Simulation summary

Within r²SCAN with HSE06 band edges, a Zn antisite on the Pt site (Zn_Pt) in rhombohedral strontium zinc platinum oxide (Sr₃ZnPtO₆) in R3̄c, no. 167 (Δμ at the growth limit of lowest defect ΔH_f) (remark: further charges may be stable) is found to have a formation energy with Fermi level at valence band top (charge -1) of 2.81 eV and a formation energy with Fermi level at valence band top (charge -2) of 4.13 eV.

Within r²SCAN with HSE06 band edges, Sn on the Ga site (Sn_Ga) in monoclinic GaLiSi₂O₆ in C2/c, no. 15 (Δμ at the growth limit of lowest defect ΔH_f) (remark: The perfect crystal gains by a distortion that a defect or a carrier set off in another calculation, so it is probably unstable at 0 K, and these numbers are for the undistorted form) is found to have a formation energy with Fermi level at valence band top (charge +1) of -3.27 eV, a formation energy with Fermi level at valence band top (charge 0) of 2.01 eV and a formation energy with Fermi level at valence band top (charge -1) of 6.87 eV.